Calculated properties

K₂MgI₄ (No. 139)
functional: GGA-PBE
ΔEf: -1.4 eV/atom

lithium nickelate (No. 141)
functional: r2SCAN+U
total magnetic moment per atom: 0.0 Bohr magnetons per atom

Ag₂ScCrO₄ (No. 166), double counting: following, kelvin: 600
functional: PBEsol+DMFT at 600 K
spectral weight on magnetic ions normalised to the total at the poorer edge of the DMFT energy gap, assigned 0 if there is no gap or a broad band sets it: 29 %

ordered Na₀.₅Li₁.₅SO₄ (No. 143)
functional: r²SCAN
V/N: 11 Å3/atom

GeHSeF (No. 4)
functional: HSE
computed bandgap: 1.8 eV

Rb₄ZnSbCl₃ (No. 31)
functional: a calculation of effective masses (r2SCAN on HSE06's structure, without spin-orbit coupling)
remark: or more
highest hole effective mass in any crystal direction: 50 m_e

MnScO3 (P63cm)
functional: HSE
total magnetic moment per atom: 0.3 Bohr magnetons per atom

HgPbBi (No. 187)
functional: r²SCAN
total magnetic moment per atom: 0.0 Bohr magnetons per atom

SrCaTi2O6 (R3)
functional: r²SCAN
highest zone-centre vibrational wavenumber excluding the longitudinal-optical (LO) shift: 832 cm-1
dominant Raman peak position (120–400 cm⁻¹ window): 252 cm-1
dS/dΩ of the strongest Raman line within 120–400 cm⁻¹: 2052.0 10⁻⁹ per cm and steradian
combined scattering efficiency of all Raman peaks from 120 to 400 cm⁻¹ (longitudinal optical phonons omitted): 5521.2 10⁻⁹ per cm and steradian
Raman area ratio A_peak/A_total (strongest peak within 120–400 cm⁻¹ over full spectrum): 28 %

TiWRuIr (No. 99), on the lattice of TiWRuCu
functional: r²SCAN
basal-plane ρλ: 7.360 10⁻¹⁶ Ω m²
(ρλ)_c: 27.30 10⁻¹⁶ Ω m²

sodium yttrium oxide (No. 166)
functional: GGA-PBEsol
remark: without LO-TO splitting
maximum zone-center phonon frequency (no LO-TO splitting): 475 cm-1

VZrTiN₃ (No. 107)
functional: SCAN
remark: doubtful: it includes the strain energy of another functional's geometry
ΔEf: -1.7 eV/atom

Zn₃In₂ (No. 166)
functional: GGA-PBEsol
DOS within ~0.2 eV of EF: 0.283 states/eV per atom
intraband plasma frequency ωp (isotropic average): 8.133 eV
Drude ħω_p (ab-plane component): 8.365 eV
intraband plasma frequency ωp (E ∥ c): 7.647 eV
ρ0λ averaged over transport directions: 9.918 10⁻¹⁶ Ω m²
basal-plane ρλ: 9.634 10⁻¹⁶ Ω m²

FeSi-type RuSi (P213), (001) surface, 4.7 Å film
functional: RPBE
work function Φ: 4.6 eV

NaZnSb (P4/nmm)
functional: HSEsol
ΔEf: -0.4 eV/atom

K₄Ra₂SnAs₄ (No. 9)
functional: r²SCAN
ΔEf: -0.8 eV/atom